Crystal; Symmetry; Method; Result
Ag3SnP7; P21/m; DFT (PBEsol); "unit cell volume 428.0 Å³; number of formula units Z 2"
CuUN2; R-3m; r2SCAN meta-GGA; volume of the unit cell (hexagonal axes, 12 atoms) 185.2 Å³
Li2Zn2W2O9; P-3c1; r²SCAN+rVV10; conventional cell volume (30 atoms) 318.3 Å³
V3CuN; Pm-3m; PET-OMat-S (machine-learned potential); volume of the unit cell (5 atoms) 59.22 Å³
BiAlSe2Te; R3m; PET-MAD-S 1.6+D3(BJ) (machine-learned potential); volume of the conventional unit cell (hexagonal axes, Z = 3) 402.0 Å³
Ti2TaS5; C2/m; r²SCAN+rVV10; "conventional cell volume 2888 Å³; number of formula units Z 20"
CaPo; Fm-3m; r2SCAN meta-GGA; unit cell volume (8 atoms) 279.6 Å³
CaFeF4; I4/mcm; r²SCAN+U; "unit cell volume (24 atoms) 304.3 Å³; volume per atom 12.68 Å³"